Crystal	Symmetry	Functional	Result	experiment
Ca₂Ir₂Si₂B	C2/m	r2SCAN	shear modulus G 61.1 GPa; Young's modulus E 153 GPa	-
C14H26N4	P-1	r²SCAN+rVV10	shear modulus G 5.2 GPa; Young's modulus E 13.6 GPa; Poisson's ratio (μ) 0.30; ρ_calc 1.23 g cm⁻³; K 11.1 GPa; universal elastic anisotropy index 2.0	-
2H-vanadium ditelluride	-	r²SCAN+rVV10	shear modulus G 16.3 GPa; Young's modulus E 42.6 GPa; Poisson's ratio (μ) 0.31; ρ_calc 6.60 g cm⁻³; K 30.4 GPa; universal elastic anisotropy index 2.2	-
Sc-Co-Ir compound Sc₅Co₄Ir	P4/mmm	r2SCAN	shear modulus G 71.0 GPa; Young's modulus E 176 GPa; Poisson's ratio (μ) 0.24; ρ_calc 6.91 g cm⁻³; K 114 GPa; universal elastic anisotropy index 0.08	-
Ga-Sn-Bi compound GaSn₂Bi	I4̄2d	LDA	shear modulus G 19 GPa; Young's modulus E 51 GPa	-
Mg₄Se₃S	P4̄3m	r2SCAN	shear modulus G 18 GPa; Young's modulus E 50 GPa	-
Ba3SrPt	C2/m	r²SCAN+rVV10	shear modulus G 5.3 GPa; Young's modulus E 13.9 GPa; Poisson's ratio (μ) 0.31; ρ_calc 4.54 g cm⁻³; K 11.9 GPa; universal elastic anisotropy index 6.1	-
lithium niobium telluride (LiNbTe₂)	P6₃/mmc	r2SCAN	shear modulus G 35 GPa; Young's modulus E 86 GPa	-
lithium barium rhenium nitride (LiBa₂ReN₄)	P2₁/m	r2SCAN	shear modulus G 31.2 GPa; Young's modulus E 80.7 GPa; Poisson's ratio (μ) 0.30; ρ_calc 6.29 g cm⁻³; K 63.0 GPa; universal elastic anisotropy index 0.98	-
Fe-Zn compound FeZn₇	Fm3̄m	r2SCAN	shear modulus G 39.1 GPa; Young's modulus E 104 GPa; Poisson's ratio (μ) 0.33; ρ_calc 7.86 g cm⁻³; K 102 GPa; universal elastic anisotropy index 0.53	FeZn7 (δ1, P63/mmc): density = 7.25 g/cm³
InGaAsP	R3m	r2SCAN	shear modulus G 39 GPa; Young's modulus E 97 GPa	-
TaNbN2	P3m1	r2SCAN	shear modulus G 235 GPa; Young's modulus E 575 GPa	-
indium vanadium fluoride (In₃VF₆)	Pnnm	r²SCAN+U	shear modulus G 8.7 GPa; Young's modulus E 23.6 GPa; Poisson's ratio (μ) 0.35; ρ_calc 4.63 g cm⁻³; K 24.6 GPa; universal elastic anisotropy index 5.2	-
C₄H₁₀N₂S	P2₁/c	r²SCAN+rVV10	shear modulus G 4 GPa; Young's modulus E 12 GPa	-
BaMg2AuGa	I4mm	r2SCAN	shear modulus G 14.5 GPa; Young's modulus E 39.3 GPa; Poisson's ratio (μ) 0.36; ρ_calc 5.90 g cm⁻³; K 45.8 GPa; universal elastic anisotropy index 1.4	-
tungsten copper aluminum silicide (W₂CuAl₄Si)	P4̄m2	r2SCAN	shear modulus G 87 GPa; Young's modulus E 222 GPa	-
MgWO₄·H₂O	P2₁/c	r2SCAN	shear modulus G 26 GPa; Young's modulus E 64 GPa	-
gallium sulfide (Ga₇S₁₀)	R32	r2SCAN	shear modulus G 22.4 GPa; Young's modulus E 52.7 GPa; Poisson's ratio (μ) 0.18; ρ_calc 3.49 g cm⁻³; K 26.5 GPa; universal elastic anisotropy index 0.25	-
AcHIBr	R3m	r²SCAN+rVV10	shear modulus G 13.8 GPa; Young's modulus E 34.3 GPa; Poisson's ratio (μ) 0.24; ρ_calc 5.98 g cm⁻³; K 19.2 GPa; universal elastic anisotropy index 2.8	-
bismuth indium selenide (BiIn₂Se₄)	Imma	r²SCAN+rVV10	shear modulus G 9.0 GPa; Young's modulus E 25.6 GPa; Poisson's ratio (μ) 0.42; ρ_calc 6.14 g cm⁻³; K 53.2 GPa; universal elastic anisotropy index 0.41	-
Ca-Ag-In compound Ca₃AgIn₁₂	P4/mmm	r2SCAN	shear modulus G 18.1 GPa; Young's modulus E 47.7 GPa; Poisson's ratio (μ) 0.32; ρ_calc 6.63 g cm⁻³; K 43.3 GPa; universal elastic anisotropy index 0.06	-
Ho-Pt-Bi compound HoPtBi	F4̄3m	r2SCAN	shear modulus G 47.3 GPa; Young's modulus E 123 GPa; Poisson's ratio (μ) 0.30; ρ_calc 12.7 g cm⁻³; K 101 GPa; universal elastic anisotropy index 0.00	-
K2AuAs	Cmcm	r2SCAN	shear modulus G 11 GPa; Young's modulus E 29 GPa	-
Y5Mg	Cm	r2SCAN	shear modulus G 19.5 GPa; Young's modulus E 50.3 GPa; Poisson's ratio (μ) 0.29; ρ_calc 4.09 g cm⁻³; K 39.9 GPa; universal elastic anisotropy index 1.2	-